With r²SCAN+U+rVV10, we obtain for CdMnWI7 (space group C2) a unit cell volume (40 atoms) of 1463 Å³.
Calculations on ZnInPS (space group No. 160) with HSE06 hybrid DFT yield a conventional cell volume (hexagonal axes, 12 atoms) of 277.4 Å³.
Calculations on VMn3O8 (space group No. 166) with PBE+D3(BJ) yield a cell volume V (hexagonal axes) of 393.9 Å³, a number of atoms in the cell of 36 and a volume per atom of 10.94 Å³.
Calculations on UMgAsN (space group P4/nmm) with r2SCAN meta-GGA yield a volume of the unit cell of 148.8 Å³, a number of formula units Z of 2 and a volume per atom of 18.60 Å³.